orthorhombic ZrSe2 (Pca21) / GGA-PBE / conventional cell volume: 283.2 Å³ / number of atoms in the cell: 12 / volume per atom: 23.60 Å³
hexagonal BiAl3Zn2Ba4K (P-6m2) / BEEF-vdW / conventional cell volume: 358.0 Å³ / number of atoms in the cell: 11
orthorhombic UO3 (Pnma) / r²SCAN / conventional cell volume (Z = 4): 290.4 Å³ / volume per atom: 18.15 Å³
Ta3Ir (Pm-3n) / GGA-PBEsol / conventional cell volume (8 atoms): 133.9 Å³
monoclinic NbYO4 (P2/c) / SevenNet-0+D3(BJ) (machine-learned potential) / conventional cell volume (12 atoms): 148.9 Å³
YbBr2 (Pbca) / r²SCAN / conventional cell volume (Z = 8): 708.0 Å³ / volume per atom: 29.50 Å³
rhombohedral Co3CdO4 (R-3c) / PBE+U / conventional cell volume (hexagonal axes, Z = 6): 555.8 Å³
FeAsP (P2/m) / r²SCAN / conventional cell volume (Z = 2): 82.80 Å³ / volume per atom: 13.80 Å³
orthorhombic AlNiCr (Amm2) / GGA-PBE / conventional cell volume: 316.1 Å³ / number of atoms in the cell: 24
YSc2InC (P4/mmm) / r2SCAN+D3(BJ) / conventional cell volume: 100.8 Å³ / number of formula units Z: 1 / volume per atom: 20.17 Å³
B3 AlSb / LAK / conventional cell volume: 246.1 Å³ / number of atoms in the cell: 8 / volume per atom: 30.77 Å³
rhombohedral AuPdPt2Mg4 (R-3m) / SOGGA11 / conventional cell volume (hexagonal axes): 394.3 Å³ / number of formula units Z: 3
monoclinic PtNi2IrSc2 (C2/m) / GGA-PBEsol / conventional cell volume: 178.5 Å³ / number of atoms in the cell: 12
orthorhombic GaMg2CaN3 (Imm2) / r²SCAN / conventional cell volume (Z = 2): 189.0 Å³
Ca2ZnNBi (P21/m) / HSE06 / conventional cell volume (Z = 2): 228.2 Å³
Zr2Br5Cl (Amm2) / rVV10 / conventional cell volume (16 atoms): 481.2 Å³ / volume per atom: 30.07 Å³
orthorhombic ZrCuKS3 (Cmcm) / r2SCAN+rVV10 / conventional cell volume: 506.9 Å³ / number of atoms in the cell: 24
CoP3 skutterudite / vdW-DF-cx / conventional cell volume: 451.5 Å³ / number of formula units Z: 8 / volume per atom: 14.11 Å³
trigonal Zn2Au3Sc (P-3m1) / r²SCAN / conventional cell volume (Z = 2): 202.8 Å³ / volume per atom: 16.90 Å³
Pt2SbAs (P3m1) / r²SCAN / conventional cell volume: 85.80 Å³ / number of formula units Z: 1
CuAlCl4 (P-42c) / r2SCAN+rVV10 / conventional cell volume (12 atoms): 280.4 Å³ / volume per atom: 23.37 Å³
monoclinic Al2CuPtIr2 (C2) / GGA-PBEsol / conventional cell volume (12 atoms): 164.6 Å³ / volume per atom: 13.72 Å³
Ba3S4I2 (C2/c) / r2SCAN+rVV10 / conventional cell volume: 1186 Å³ / number of atoms in the cell: 36 / volume per atom: 32.95 Å³
half-Heusler MgPtSb (F-43m) / PBEsol+SOC / conventional cell volume: 246.3 Å³ / number of formula units Z: 4